DFT results

* sodium oxide (space group P42/mnm): r²SCAN unit-cell volume 97.72 Å³, number of formula units Z 2
* L12 FePt3 (space group Pm-3m): GGA-PBEsol (remark: not the ground state) unit cell volume 57.42 Å³, number of formula units Z 1
* Li5Ta4Ir9Al2 (space group R3m): GGA-PBE unit cell volume (hexagonal axes, 60 atoms) 861.0 Å³, volume per atom 14.35 Å³
* Cd2Hg2SeTe3 (space group P3m1): MACE-MPA-0 (machine-learned potential) volume of the unit cell 283.7 Å³, number of formula units Z 1